Simulation summary

* β-cristobalite SiO2 (I-42d): AM05 energy relative to the rutile structure -114.3 meV/atom
* anatase-type SnO2 (I4_1/amd): rSCAN (remark: doubtful: it includes the strain energy of another functional's geometry) energy relative to the rutile structure 87.14 meV/atom